DFT results

We ran GGA-PBEsol on Hg2SSe [No. 156] and found that its cell volume V is 109.3 Å³ and its number of formula units Z is 1.

When Al2AsSb [No. 122] is calculated with GGA-PBEsol, the unit cell volume (16 atoms) is 413.0 Å³.

We ran r²SCAN on KCuFe2S4 [No. 7] and found that its unit-cell volume is 343.7 Å³, its number of formula units Z is 2 and its volume per atom is 21.48 Å³.

We ran vdW-DF-cx on Pb3HgTe4 [No. 123] and found that its cell volume is 261.8 Å³, its number of atoms in the cell is 8 and its volume per atom is 32.72 Å³.